Calculated properties

cubic Ta2MoRh intermetallic in #225
functional: r2SCAN
unscreened intraband plasma energy: 5.31 eV
solar-weighted absorptance of an optically thick sample: 41 %
visible light transmission (VLT) through a 10 nm film: 11 %
mean imaginary part of the interband dielectric function from 800 to 2500 nm: 22

Sr3Cu3(PO4)4 in C2/c, (100) surface, ending in O over Sr, from the bulk band edges
functional: r2SCAN
surface IP: 5.04 eV

orthorhombic indium gallium antimonide InGa2Sb3 in #20
functional: r2SCAN
remark: without LO-TO splitting
highest-frequency Γ mode without LO–TO splitting: 215 cm⁻¹

monoclinic ScYO2Se in #11
functional: r2SCAN shifted to the HSE06 gap
long-wavelength limit of the optical refractive index n∞: 2.27
ion-clamped dielectric constant: 5.17
index of refraction at 589 nm: 2.37
static electronic birefringence: 0.134
birefringence Δn at 589 nm: 0.165
Abbe number Vd: 18

tetragonal scandium zinc silicide ScZn2Si in #123
functional: r2SCAN
bulk modulus B: 97 GPa

tetragonal BaCd11 intermetallic in #141
functional: r2SCAN
electronic DOS at the Fermi energy: 0.20 per eV per atom

LaRh(BO3)2 in R-3
functional: r2SCAN shifted to the HSE06 gap
refractive index perpendicular to the c axis at 589 nm: 2.06
refractive index at 589 nm for light polarized along c: 1.93

monoclinic scandium germanide Sc6Ge in #12
functional: r2SCAN
theoretical density: 3.46 g/cc
decomposition energy (negative if stable): 68 meV atom⁻¹
cohesive energy of the solid: 4.29 eV atom⁻¹
Fermi-level density of states: 0.70 per eV per atom